Simulation summary

ZnNi$_{3}$Ca$_{2}$P$_{4}$ (P-4m2) | DFT (r2SCAN) | ρ × λ (worst axis) 42.1 ×10⁻¹⁶ Ω m²
ScSH (P-6m2) | PET-OMAD-S (machine-learned potential) | bulk modulus B 96 GPa